HgCd3S4 (R3m) by r2SCAN => volume of the conventional unit cell (hexagonal axes) 615.1 Å³, number of atoms in the cell 24, volume per atom 25.63 Å³
barium zirconium molybdenum oxide Ba<sub>2</sub>ZrMoO<sub>6</sub> (Fm-3m) by PBEsol => volume of the conventional unit cell 553.3 Å³, number of atoms in the cell 40
B1 C2 Lu1 Mg1 (R3m) by r2SCAN => volume of the conventional unit cell (hexagonal axes, 15 atoms) 221.4 Å³
Co1 Li5 O2 Se1 (P4/mmm) by MACE-MPA-0 (machine-learned potential) => volume of the conventional unit cell 123.9 Å³, number of atoms in the cell 9
intermetallic ZrW (Pm-3m) by PBE => volume of the conventional unit cell 37.76 Å³, number of formula units Z 1
ZnGeAs2 (R3m) by PBE+rVV10L => volume of the conventional unit cell (hexagonal axes, 12 atoms) 280.6 Å³, volume per atom 23.38 Å³
calcium vanadium oxide Ca<sub>3</sub>V<sub>2</sub>O<sub>8</sub> (P2<sub>1</sub>/c) by HSE06 => volume of the conventional unit cell (26 atoms) 456.0 Å³, volume per atom 17.54 Å³
intermetallic WPt<sub>2</sub> (Immm) by r2SCAN => volume of the conventional unit cell (Z = 2) 91.02 Å³, volume per atom 15.17 Å³
lithium manganese fluoride LiMnF<sub>4</sub> (P2<sub>1</sub>/c) by r2SCAN+rVV10 => volume of the conventional unit cell (12 atoms) 128.0 Å³
titanium zirconium molybdenum carbide TiZr<sub>3</sub>Mo<sub>2</sub>C<sub>3</sub> (P3m1) by r2SCAN => volume of the conventional unit cell (Z = 1) 133.4 Å³, volume per atom 14.82 Å³
As1 In6 P3 Sb2 (P3m1) by PET-MAD-S 1.6 (machine-learned potential) => volume of the conventional unit cell (12 atoms) 348.1 Å³
rock-salt ZrN by SevenNet-0 (machine-learned potential) => volume of the conventional unit cell 98.35 Å³, number of atoms in the cell 8, volume per atom 12.29 Å³
L12 ZrPt<sub>3</sub> by LDA => volume of the conventional unit cell (Z = 1) 62.36 Å³
Sc3Se2S2 (Cmmm) by r2SCAN => volume of the conventional unit cell (Z = 2) 295.1 Å³
bismuth tungsten oxide BiWO<sub>4</sub> (P2/c) by r2SCAN+U => volume of the conventional unit cell (Z = 2) 158.2 Å³, volume per atom 13.18 Å³
C2 N1 Ti3 (Immm) by HSE06 => volume of the conventional unit cell (Z = 2) 116.8 Å³